| crystal | space group | theory | result |
|---|---|---|---|
| CuTa2W | P4/mmm, no. 123 | PBEsol | average DOS within approximately ±0.2 eV of the Fermi level 0.860 states/eV per atom; Fermi velocity averaged over the Fermi surface 3.180 10⁵ m/s; VRH shear modulus G 71.86 GPa; VRH Young's modulus 194.8 GPa; elastic tensor component C11 323.1 GPa; elastic tensor component C12 207.2 GPa |
| TaWNi14 | P4/mmm | r2SCAN | nearest-neighbour Ni–Ni distance 2.46 Å; shortest W–Ni distance 2.52 Å; shortest Ta–Ni distance 2.53 Å |